lead metastannate [R3c, no. 161]
functional: MACE-MPA-0 (machine-learned potential)
unit cell volume (hexagonal axes, Z = 6): 425.2 Å³

beryllium mercury sulfide (BeHg₃S₄) [P4̄3m, no. 215]
functional: HSE06
conventional cell volume: 179.3 Å³
number of formula units Z: 1

intermetallic HfPtPd₂ [I4/mmm, no. 139]
functional: PET-OMat-S (machine-learned potential)
unit-cell volume (8 atoms): 130.5 Å³

magnesium zinc oxide (MgZn₂O₃) [P3m1, no. 156]
functional: rigid-ion Morse (force field)
cell volume V: 70.82 Å³
number of formula units Z: 1

Li2CdSnS4 [I-42m]
functional: PBEsol
volume of the unit cell (Z = 2): 355.2 Å³

VOF₂·H₂O [Cm, no. 8]
functional: r2SCAN+rVV10
volume of the unit cell (14 atoms): 151.5 Å³

intermetallic BaAu₂Al₂ [P4/nmm, no. 129]
functional: PBEsol
volume of the unit cell (Z = 2): 222.3 Å³

rubidium potassium chromium fluoride (RbKCr₂F₈) [Pmmn, no. 59]
functional: PBE+U
cell volume: 368.9 Å³
number of formula units Z: 2

potassium metaantimonate [R3̄, no. 148]
functional: MACE-MPA-0 (machine-learned potential)
volume of the conventional unit cell (hexagonal axes): 479.8 Å³
number of atoms in the cell: 30
volume per atom: 15.99 Å³

V₂BrCl₇ [Pm, no. 6]
functional: r2SCAN+U+rVV10
cell volume V (10 atoms): 238.0 Å³
volume per atom: 23.80 Å³

intermetallic Ti₃Bi [Pm3̄n, no. 223]
functional: PET-OMAD-S (machine-learned potential)
cell volume V: 143.4 Å³
number of formula units Z: 2

Sn₃GeSi₂ [P1̄, no. 2]
functional: PET-MAD-S 1.6 (machine-learned potential)
volume of the conventional unit cell (Z = 2): 329.2 Å³

Sr₄SbAsO [P4/nmm, no. 129]
functional: r2SCAN
volume of the conventional unit cell (Z = 2): 408.2 Å³

intermetallic Pt₂NiAg₃ [C2/m, no. 12]
functional: HSE06
unit cell volume: 184.7 Å³
number of formula units Z: 2

magnesium germanide (MgGe₂) [R3̄m, no. 166]
functional: SevenNet-0 (machine-learned potential)
volume of the unit cell (hexagonal axes, 9 atoms): 192.3 Å³

As₄Se₃Te₃ [Cm, no. 8]
functional: rVV10
unit-cell volume: 542.0 Å³
number of atoms in the cell: 20
volume per atom: 27.10 Å³